Computed values

| formula | space group | method | remark | result |
|---|---|---|---|---|
| Bi₂Au₃Cs₃ | Cmce | r2SCAN meta-GGA | - | cell volume 1332 Å³; number of formula units Z 4 |
| V₃MnLi₂O₈ | R3m | SevenNet-0 (machine-learned potential) | - | cell volume (hexagonal axes, Z = 3) 456.6 Å³; volume per atom 10.87 Å³ |
| SnV₈Nb₃ | P3m1 | r2SCAN meta-GGA | - | cell volume (12 atoms) 182.2 Å³ |
| PdIrNi₄Ge₂ | P-4m2 | HSE03 | - | cell volume (Z = 1) 98.15 Å³ |
| Ga₄Sb₃P | P-43m | DFT (PBE) | - | cell volume 220.4 Å³; number of formula units Z 1; volume per atom 27.54 Å³ |
| monoclinic indium monoselenide | C2/m | optB88-vdW | - | cell volume (Z = 4) 223.2 Å³ |
| BaSiF6 | R-3m | r2SCAN meta-GGA | - | cell volume (hexagonal axes, Z = 3) 311.8 Å³ |
| Mn₃NiLi₂O₈ | R-3m | DFT (PBE) | not the ground state | cell volume (hexagonal axes, 42 atoms) 418.0 Å³ |
| CdS | P63mc | Stillinger-Weber (force field) | - | cell volume (8 atoms) 198.7 Å³ |
| Al₁₃C₂ | R-3m | BLYP | - | cell volume (hexagonal axes) 969.2 Å³; number of atoms in the cell 45 |
| Gd2NH2 | P-3m1 | r2SCAN meta-GGA | - | cell volume 66.65 Å³; number of formula units Z 1 |
| PtRb₂C₂ | P-3m1 | DFT (PBE) | - | cell volume 135.9 Å³; number of formula units Z 1 |
| SeAt | P-1 | BEEF-vdW | - | cell volume (4 atoms) 191.8 Å³ |
| MnNiSb2 | P-3m1 | r2SCAN meta-GGA | - | cell volume (4 atoms) 77.12 Å³; volume per atom 19.28 Å³ |
| Au₄Lu | I4/m | DFT (PBE) | - | cell volume 190.3 Å³; number of formula units Z 2; volume per atom 19.03 Å³ |
| Zn₄HgS₂Se₃ | R3m | MACE-MPA-0 (machine-learned potential) | - | cell volume (hexagonal axes) 709.0 Å³; number of formula units Z 3 |
| potassium hexachlorotellurate | Fm-3m | DFT-LDA | - | cell volume 926.6 Å³; number of formula units Z 4 |
| Zn2GeO4 | Imma | rigid-ion Morse (force field) | - | cell volume 571.9 Å³; number of formula units Z 8; volume per atom 10.21 Å³ |
| Co₄Pt₃Ge₄ | P3m1 | r2SCAN meta-GGA | - | cell volume (Z = 1) 155.3 Å³ |
| AuC₄P₃ | Ima2 | r2SCAN+D3(BJ) | - | cell volume 604.4 Å³; number of atoms in the cell 32; volume per atom 18.89 Å³ |
| NiCo₂Fe₃ | Cmmm | PET-OMat-S (machine-learned potential) | - | cell volume (12 atoms) 137.4 Å³ |
| ThSbN | I4/mmm | r2SCAN meta-GGA | - | cell volume (12 atoms) 283.4 Å³ |
| IrSm₆O₁₂ | R-3 | r2SCAN meta-GGA | - | cell volume (hexagonal axes) 826.5 Å³; number of atoms in the cell 57 |
| MnBiCa₂O₆ | P2₁/c | r2SCAN meta-GGA | - | cell volume 245.0 Å³; number of formula units Z 2 |